Calculations on Sr3Ge2N2 in P21/m with r2SCAN, for the best-conducting or the mean polarisation yield a photon energy at which transitions between bands give an ε2 of 1 for the best-conducting or the mean polarisation of 1.71 eV and an energy of the lowest plasmon for the best-conducting or the mean polarisation of 1.32 eV.